Computed values

HSE run on Co7Ag [Fm-3m] finished: unit cell volume (Z = 4) = 408.4 Å³, volume per atom = 12.76 Å³
r²SCAN run on Al3BNAs3 [P1] finished: unit cell volume (Z = 1) = 138.0 Å³, volume per atom = 17.26 Å³
GGA-PBEsol run on Zr4PdAu [P4/mmm] finished: unit-cell volume = 119.7 Å³, number of atoms in the cell = 6, volume per atom = 19.96 Å³
GGA-PBEsol run on W2Mn3Au [P63/mmc] finished: cell volume V = 157.3 Å³, number of formula units Z = 2
GGA-PBEsol run on rock-salt SnP [Fm-3m] finished: cell volume (Z = 4) = 167.7 Å³
GGA-PBEsol run on NaLaTi2O6 [P4/mmm] finished: unit cell volume = 115.1 Å³, number of formula units Z = 1
BEEF-vdW run on L12 Fe3Pt [Pm-3m] finished: unit cell volume = 52.85 Å³, number of atoms in the cell = 4
r²SCAN run on LiNiSi [P4/nmm] finished: volume of the conventional unit cell (Z = 2) = 86.94 Å³, volume per atom = 14.49 Å³
MACE-MPA-0 (machine-learned potential) run on TaNb2N3 [P-6m2] finished: cell volume (6 atoms) = 65.43 Å³, volume per atom = 10.90 Å³
r²SCAN run on RhCu3Be4 [Im-3m] finished: unit cell volume (16 atoms) = 157.9 Å³, volume per atom = 9.870 Å³
r²SCAN run on Tl2Ti2O7 [P21] finished: unit cell volume (44 atoms) = 522.7 Å³
GGA-PBEsol run on In3Ga2As4Sb [R3m] finished: unit-cell volume (hexagonal axes) = 815.2 Å³, number of formula units Z = 3, volume per atom = 27.17 Å³